DFT results

- LiTaO₂ (lithium tantalum oxide) (space group P6₃/mmc), interstitial H (Hᵢ): DD-RSH-CAM (+1/−1) thermodynamic transition level above the valence band edge 1.93 eV, (+1/−1) thermodynamic transition level below the conduction band edge 1.02 eV
- C₁₂H₁₆CaK₂N₁₂O₁₆ (space group C2/m), N vacancy (V_N), on the 4g position, fractional coordinates 0, 0.15, 0: HSE06 (remark: further charges may be stable) (+1/0) thermodynamic transition level above the valence band edge 3.18 eV, (+1/0) thermodynamic transition level below the conduction band edge 3.02 eV, (0/−1) thermodynamic transition level above the valence band edge 5.12 eV, (0/−1) thermodynamic transition level below the conduction band edge 1.08 eV
- hexagonal ZnTe (space group P6₃mc), F dopant on a Te site (F_Te): r2SCAN+rVV10 with HSE06 band edges (+1/−1) thermodynamic transition level above the valence band edge 1.21 eV, (+1/−1) thermodynamic transition level below the conduction band edge 1.13 eV
- AlTaO₄ (aluminum tantalum oxide) (space group C2/m), W dopant on a Ta site (W_Ta): HSE06 (+1/0) thermodynamic transition level above the valence band edge 3.78 eV, (+1/0) thermodynamic transition level below the conduction band edge 1.96 eV, (0/−1) thermodynamic transition level above the valence band edge 5.43 eV
- a-Al₂₅Hf₁₂.₅O₆₂.₅, Mo dopant on an Al site (Mo_Al), average over sites: HSE06 (remark: this method failed its lab check; a learned potential made the glass) (+3/+2) thermodynamic transition level above the valence band edge 1.57 eV, (+3/+2) thermodynamic transition level below the conduction band edge 4.16 eV, (+2/+1) thermodynamic transition level above the valence band edge 2.51 eV, (+2/+1) thermodynamic transition level below the conduction band edge 3.22 eV, (+1/0) thermodynamic transition level above the valence band edge 3.37 eV, (+1/0) thermodynamic transition level below the conduction band edge 2.36 eV
- Mg₅CdO₆ (magnesium cadmium oxide) (space group C2/m), O vacancy (V_O), on the 8j site with fractional coordinates 0.24, 0.18, 0.24: DD-RSH-CAM (remark: further charges may be stable) (+2/+1) thermodynamic transition level above the valence band edge 3.37 eV, (+2/+1) thermodynamic transition level below the conduction band edge 2.87 eV, (+1/0) thermodynamic transition level above the valence band edge 3.90 eV, (+1/0) thermodynamic transition level below the conduction band edge 2.34 eV
- Pb₅Ti₅O₁₄ (lead titanium oxide) (space group P1), interstitial H (Hᵢ): DD-RSH-CAM (remark: further charges may be stable) (+1/0) thermodynamic transition level above the valence band edge 1.07 eV
- amorphous In2O3, Mg on In's site, mean over sites: HSE06 (remark: this method failed its lab check; a learned potential made the glass) (0/−1) thermodynamic transition level above the valence band edge 0.95 eV, (0/−1) thermodynamic transition level below the conduction band edge 1.17 eV